{"formula": "alpha-Mg2P2O7", "sg": "P2_1/c", "xc": "r²SCAN", "CBM effective mass [m0]": 0.49}
{"formula": "orthorhombic CsSmSiS4", "sg": "P2_12_12_1", "case": "v_S, 4a site at (0.11, 0.25, 0.85)", "xc": "r2SCAN+rVV10 with HSE06 band edges", "remark": "4f levels left out", "(2+/+) CTL above the VBM [eV]": 1.31, "(2+/+) CTL below the CBM [eV]": 2.51, "(+/0) CTL above the VBM [eV]": 1.50, "(+/0) CTL below the CBM [eV]": 2.31}
{"formula": "hexagonal SrIn2N2", "sg": "P6_3/mmc", "case": "for T = 300 K", "xc": "r²SCAN", "lattice contribution to the thermal conductivity along a within one grain of size 100 nm [W/(m·K)]": 10, "intragranular κ_lat along the b axis (grain size 100 nm) [W/(m·K)]": 10, "single-grain lattice thermal conductivity κ_l (c axis, 100 nm grain) [W/(m·K)]": 5.5}
{"formula": "orthorhombic K2AgAlAs2", "sg": "Ibam", "xc": "r2SCAN+rVV10", "electron DOS mass m_de [m0]": 0.16, "effective density of states at the conduction band edge at 300 K [cm^-3]": 1.6e+18, "splitting between the lowest and second-lowest conduction bands [eV]": 0.45, "effective mass (holes) [m0]": 0.50, "valence band DOS mass [m0]": 1.2, "effective density of states at the valence band edge at 300 K [cm^-3]": 3.5e+19}
{"formula": "rhombohedral K4BeP2", "sg": "R-3m", "xc": "HSE06", "highest principal lattice thermal conductivity at 300 K from the Peierls–Boltzmann equation with the HSE06 hybrid functional [W/(m·K)]": 1.32}
{"formula": "tetragonal La2RhPdP2O2", "sg": "P-4m2", "xc": "r²SCAN", "shear modulus G [GPa]": 43.0, "Young's modulus [GPa]": 113, "transverse contraction ratio": 0.31, "mass density [g/cm3]": 6.78, "inverse volume compressibility [GPa]": 98.6, "A_U": 0.40}
{"formula": "orthorhombic ZrPdPt", "sg": "Cmcm", "xc": "r²SCAN", "zirconium 4d occupation number per atom": 2.9, "E_F-referenced center of mass of the occupied Zr 4d partial DOS [eV]": -3.00, "palladium 4d occupation number per atom": 9.3, "E_F-referenced center of mass of the occupied Pd 4d partial DOS [eV]": -3.10, "platinum 5d occupation number per atom": 8.9, "E_F-referenced center of mass of the occupied Pt 5d partial DOS [eV]": -3.95}
{"formula": "rhombohedral ordered AlP0.6As0.4", "sg": "R3m", "xc": "r2SCAN+rVV10", "remark": "doubtful: it includes the strain energy of another functional's geometry", "heat of formation [eV/atom]": -0.67}
{"formula": "ErPdSb", "sg": "F-43m", "xc": "HSE06", "relaxation-time-normalized electrical conductivity of the undoped crystal at 300 K [×10¹⁸ per Ω m s]": 0.0016, "relaxation-time-normalized electrical conductivity of the undoped crystal at 600 K [×10¹⁸ per Ω m s]": 0.25, "relaxation-time-normalized electrical conductivity of the undoped crystal at 900 K [×10¹⁸ per Ω m s]": 1.6}
{"formula": "rhombohedral Zn3In2Te6(02-21) slab", "sg": "R3", "xc": "r2SCAN+rVV10", "remark": "may be polar", "surface energy per unit area [J/m2]": 0.48}
{"formula": "ZnMgSe (81.25% Zn)/Ge heterojunction, strained to Ge (110)", "xc": "HSE06 + spin-orbit coupling", "remark": "this method failed a lab check: barrier for electrons", "CBO (Ge relative to Zn0.8125Mg0.1875Se) [eV]": -0.0936}
{"formula": "AlSb/InAsSb (18.75% Sb) heterojunction, strained to InAs (001)", "xc": "HSE06 + spin-orbit coupling", "CBO (InAs0.8125Sb0.1875 relative to AlSb) [eV]": -1.30, "VBO (AlSb relative to InAs0.8125Sb0.1875) [eV]": -0.00582, "calculated bandgap of AlSb [eV]": 1.42, "calculated bandgap of InAs0.8125Sb0.1875 [eV]": 0.112}